Computed values

Task: estimate the r2SCAN meta-GGA result for Cd2PdO4 (No. 55).
Answer: hole mass (along a) 1.1 m_e, hole mass (along c) 1.4 m_e and hole mass (along b) 1.5 m_e

Q: What does r2SCAN meta-GGA give for Mg3MoO6 (No. 146)?
A: The hole mass (in the ab plane) is 2.7 m_e and the hole mass (along c) is 11 m_e.

Task: estimate the r2SCAN meta-GGA result for Sr4CeHfO8 (No. 10).
Answer: hole mass (at 2° from [10−1]) 2.0 m_e, hole mass (at 27° from [101]) 7.5 m_e and hole mass (along b) 12 m_e

Task: estimate the r2SCAN meta-GGA result for Na2ZnSbH (P21/m).
Answer: hole mass (along b) 0.45 m_e, hole mass (at 6° from the normal to the ab plane) 0.77 m_e and hole mass (at 6° from a) 2.1 m_e

Task: estimate the r2SCAN meta-GGA result for AgRuF5 (C2/c).
Answer: hole mass (along b) 3.7 m_e and hole mass (at 15° from the normal to the ab plane) 27 m_e

Task: estimate the r²SCAN+rVV10 result for C14H17BF2N4 (P-1).
Answer: hole mass (at 7° from [1−11]) 1.1 m_e and hole mass (at 12° from a) 22 m_e

Q: What does r2SCAN meta-GGA give for KC4O2F2 (No. 13)?
A: The hole mass (at 4° from c) is 16 m_e, the hole mass (along b) is 16 m_e and the hole mass (at 4° from the normal to the bc plane) is 49 m_e.

Task: estimate the r²SCAN+rVV10 result for Sc2CBr2 (No. 166).
Answer: hole mass (in the ab plane) 0.75 m_e and hole mass (along c) 13 m_e

Task: estimate the r2SCAN meta-GGA result for Li2Sc2NpS6 (C2/m).
Answer: hole mass (along a) 5.3 m_e, hole mass (along b) 12 m_e and hole mass (normal to the ab plane) 40 m_e

Task: estimate the r²SCAN+U+rVV10 result for K3Mn2Br2Cl5 (No. 139).
Answer: hole mass (in the ab plane) 5.7 m_e and hole mass (along c) 2.5 m_e

Q: What does r²SCAN+rVV10 give for CaAl4Se7 (No. 31)?
A: The hole mass (along c) is 0.86 m_e, the hole mass (along b) is 7.9 m_e and the hole mass (along a) is 9.7 m_e.

Q: What does r²SCAN+rVV10 give for GaSi2HS (No. 160)?
A: The hole mass (in the ab plane) is 0.32 m_e.

Q: What does r²SCAN+rVV10 give for K2SrCdSb2 (No. 26)?
A: The hole mass (along c) is 0.40 m_e, the hole mass (along a) is 0.50 m_e and the hole mass (along b) is 3.3 m_e.

Task: estimate the r2SCAN meta-GGA result for NaAcCd2O4 (No. 139).
Answer: hole mass (in the ab plane) 0.49 m_e and hole mass (along c) 18 m_e

Q: What does r2SCAN meta-GGA give for Bi4ZnO9 (No. 13)?
A: The hole mass (along b) is 2.8 m_e, the hole mass (at 12° from [101]) is 4.5 m_e and the hole mass (at 10° from [10−1]) is 17 m_e.

Task: estimate the r²SCAN+rVV10 result for C14H6AgN7O3 (No. 8).
Answer: hole mass (at 7° from the normal to the bc plane) 0.84 m_e

Task: estimate the r²SCAN+rVV10 result for SrAgScTe3 (No. 62).
Answer: hole mass (along b) 0.19 m_e, hole mass (along c) 0.84 m_e and hole mass (along a) 1.1 m_e

Q: What does r2SCAN meta-GGA give for Na2YIO6 (No. 14)?
A: The hole mass (at 25° from the normal to the bc plane) is 6.1 m_e, the hole mass (along b) is 9.0 m_e and the hole mass (at 5° from [10−1]) is 23 m_e.

Task: estimate the r2SCAN meta-GGA result for ZnS (zinc sulphide) (No. 156).
Answer: hole mass (in the ab plane) 1.1 m_e and hole mass (along c) 2.2 m_e
In experiments on ZnS (wurtzite, P63mc), the hole mass is 1.4 m_e (along c, top valence band (Γ9), approximate). In experiments on ZnS (α, P63mc), the hole mass is 0.5 m_e (in the basal plane).

Q: What does r2SCAN meta-GGA give for BaPaNbO6 (No. 163)?
A: The hole mass (in the ab plane) is 2.1 m_e and the hole mass (along c) is 5.2 m_e.

Q: What does r²SCAN+rVV10 give for ordered KI0.5Br0.5 (No. 59)?
A: The hole mass (along a) is 0.81 m_e, the hole mass (along b) is 4.2 m_e and the hole mass (along c) is 27 m_e.

Task: estimate the r²SCAN+U result for Co3Cr3Sb2O16 (P1).
Answer: hole mass (at 3° from [110]) 2.2 m_e, hole mass (at 7° from [1−10]) 10 m_e and hole mass (at 6° from the normal to the ab plane) 47 m_e

Task: estimate the r²SCAN+U result for Cu5Mn2O2(PO4)4 (No. 5).
Answer: hole mass (along b) 0.68 m_e and hole mass (at 22° from the normal to the ab plane) 32 m_e

Q: What does r2SCAN meta-GGA give for BiScO3 (C2/m)?
A: The hole mass (at 3° from c) is 1.5 m_e, the hole mass (along b) is 1.8 m_e and the hole mass (at 3° from the normal to the bc plane) is 11 m_e.